{"compound": "monoclinic Ca₂CeHfN₄", "space_group": "P2/m", "method": "r2SCAN meta-GGA", "electron DOS effective mass [m₀]": 0.90, "effective conduction band density of states (300 K) [cm⁻³]": 2.1e+19, "energy difference between the first and second conduction bands [eV]": 0.04, "hole mass [m₀]": 0.68, "valence band DOS mass [m₀]": 0.74, "effective density of states in the valence band at 300 K [cm⁻³]": 1.6e+19}
{"compound": "KCo2PdCl8", "space_group": "P-1", "method": "r²SCAN+U+rVV10", "electron DOS effective mass [m₀]": 5.8, "effective conduction band density of states (300 K) [cm⁻³]": 3.5e+20, "E(next same-spin CB) − E(lowest CB) [eV]": 2.18, "energy offset to the CBM of the other spin channel [eV]": 0.30, "hole mass [m₀]": 2.7, "valence band DOS mass [m₀]": 1.7}